r2SCAN + spin-orbit coupling run on cubic antiperovskite Sr3SbN, free holes (remark: The undoped crystal's own electrons and holes change the coefficient by 10 μV/K or more up to 10¹⁸ per cm³ at 600 K and up to 10¹⁹ at 900 K, and the second set's often at heavier doping and lower temperature too. Those values, of which some even have their sign reversed, hang on the gap, and on giving electrons and holes the same relaxation time. r2SCAN usually makes a gap too narrow. HSE06 gives these bands a gap of 0.86 eV) finished: 300 K Seebeck coefficient when doped to 1e+18 carriers per cubic centimeter = 411 μV K⁻¹, 300 K Seebeck coefficient when doped to 1e+19 carriers per cubic centimeter = 224 μV K⁻¹, 300 K Seebeck coefficient when doped to 1e+20 carriers per cubic centimeter = 99 μV K⁻¹, 300 K Seebeck coefficient when doped to 1e+21 carriers per cubic centimeter = 37 μV K⁻¹
HSE06 + spin-orbit coupling run on La3Si6N11 (P4bm), free holes finished: 300 K Seebeck coefficient when doped to 1e+18 carriers per cubic centimeter = 543 μV K⁻¹, 300 K Seebeck coefficient when doped to 1e+19 carriers per cubic centimeter = 346 μV K⁻¹, 300 K Seebeck coefficient when doped to 1e+20 carriers per cubic centimeter = 162 μV K⁻¹, 300 K Seebeck coefficient when doped to 1e+21 carriers per cubic centimeter = 40 μV K⁻¹
r2SCAN + spin-orbit coupling run on LiBr·H2O (Cmcm), mobile electrons finished: 300 K Seebeck coefficient when doped to 1e+18 carriers per cubic centimeter = -375 μV K⁻¹, 300 K Seebeck coefficient when doped to 1e+19 carriers per cubic centimeter = -187 μV K⁻¹, 300 K Seebeck coefficient when doped to 1e+20 carriers per cubic centimeter = -56 μV K⁻¹
HSE06 + spin-orbit coupling run on Ba2AlSbO6 (Fm-3m), electrons finished: 300 K Seebeck coefficient when doped to 1e+18 carriers per cubic centimeter = -328 μV K⁻¹, 300 K Seebeck coefficient when doped to 1e+19 carriers per cubic centimeter = -148 μV K⁻¹, 300 K Seebeck coefficient when doped to 1e+20 carriers per cubic centimeter = -40 μV K⁻¹
r2SCAN + spin-orbit coupling run on rock salt BiPr, mobile electrons (remark: The undoped crystal's own electrons and holes change the coefficient by 10 μV/K or more up to 10²¹ per cm³ at 300 K, up to 10²¹ at 600 K and up to 10²¹ at 900 K, and the second set's often at heavier doping and lower temperature too. Those values hang on the overlap, and on giving electrons and holes the same relaxation time. r2SCAN can close a real gap. In the DFT code and without spin-orbit coupling, HSE06 gives these bands no gap) finished: 300 K Seebeck coefficient when doped to 1e+18 carriers per cubic centimeter = -13 μV K⁻¹, 300 K Seebeck coefficient when doped to 1e+19 carriers per cubic centimeter = -13 μV K⁻¹, 300 K Seebeck coefficient when doped to 1e+20 carriers per cubic centimeter = -13 μV K⁻¹, 300 K Seebeck coefficient when doped to 1e+21 carriers per cubic centimeter = -13 μV K⁻¹
r2SCAN + spin-orbit coupling run on rhombohedral WS2, free holes (remark: The undoped crystal's own electrons and holes change the coefficient by 10 μV/K or more up to 10¹⁸ per cm³ at 900 K, and the second set's often at heavier doping and lower temperature too. Those values hang on the gap, and on giving electrons and holes the same relaxation time. r2SCAN usually makes a gap too narrow. HSE06 gives these bands a gap of 1.45 eV) finished: 300 K Seebeck coefficient when doped to 1e+18 carriers per cubic centimeter = 440 μV K⁻¹, 300 K Seebeck coefficient when doped to 1e+19 carriers per cubic centimeter = 247 μV K⁻¹, 300 K Seebeck coefficient when doped to 1e+20 carriers per cubic centimeter = 88 μV K⁻¹, 300 K Seebeck coefficient when doped to 1e+21 carriers per cubic centimeter = 32 μV K⁻¹
HSE06 + spin-orbit coupling run on WRh2O6 (P4_2/mnm), mobile electrons finished: 300 K Seebeck coefficient when doped to 1e+18 carriers per cubic centimeter = -444 μV K⁻¹, 300 K Seebeck coefficient when doped to 1e+19 carriers per cubic centimeter = -251 μV K⁻¹, 300 K Seebeck coefficient when doped to 1e+20 carriers per cubic centimeter = -93 μV K⁻¹, 300 K Seebeck coefficient when doped to 1e+21 carriers per cubic centimeter = -53 μV K⁻¹
HSE06 + spin-orbit coupling run on In4AsP3 (Amm2), holes finished: 300 K Seebeck coefficient when doped to 1e+18 carriers per cubic centimeter = 451 μV K⁻¹, 300 K Seebeck coefficient when doped to 1e+19 carriers per cubic centimeter = 264 μV K⁻¹, 300 K Seebeck coefficient when doped to 1e+20 carriers per cubic centimeter = 119 μV K⁻¹, 300 K Seebeck coefficient when doped to 1e+21 carriers per cubic centimeter = 42 μV K⁻¹
HSE06 + spin-orbit coupling run on nevskite (BiSe), free holes finished: 300 K Seebeck coefficient when doped to 1e+18 carriers per cubic centimeter = -24 μV K⁻¹, 300 K Seebeck coefficient when doped to 1e+19 carriers per cubic centimeter = -17 μV K⁻¹, 300 K Seebeck coefficient when doped to 1e+20 carriers per cubic centimeter = 42 μV K⁻¹, 300 K Seebeck coefficient when doped to 1e+21 carriers per cubic centimeter = 6 μV K⁻¹
HSE06 + spin-orbit coupling run on PdPbO2 (Imma), mobile electrons finished: 300 K Seebeck coefficient when doped to 1e+18 carriers per cubic centimeter = -534 μV K⁻¹, 300 K Seebeck coefficient when doped to 1e+19 carriers per cubic centimeter = -341 μV K⁻¹, 300 K Seebeck coefficient when doped to 1e+20 carriers per cubic centimeter = -170 μV K⁻¹, 300 K Seebeck coefficient when doped to 1e+21 carriers per cubic centimeter = -50 μV K⁻¹
HSE06 + spin-orbit coupling run on TiHf3Sr4O12 (P-1), free holes finished: 300 K Seebeck coefficient when doped to 1e+18 carriers per cubic centimeter = 729 μV K⁻¹, 300 K Seebeck coefficient when doped to 1e+19 carriers per cubic centimeter = 531 μV K⁻¹, 300 K Seebeck coefficient when doped to 1e+20 carriers per cubic centimeter = 336 μV K⁻¹, 300 K Seebeck coefficient when doped to 1e+21 carriers per cubic centimeter = 162 μV K⁻¹
r2SCAN + spin-orbit coupling run on Pb2O(OH)I (C2/m), electrons finished: 300 K Seebeck coefficient when doped to 1e+18 carriers per cubic centimeter = -468 μV K⁻¹, 300 K Seebeck coefficient when doped to 1e+19 carriers per cubic centimeter = -274 μV K⁻¹, 300 K Seebeck coefficient when doped to 1e+20 carriers per cubic centimeter = -113 μV K⁻¹, 300 K Seebeck coefficient when doped to 1e+21 carriers per cubic centimeter = -42 μV K⁻¹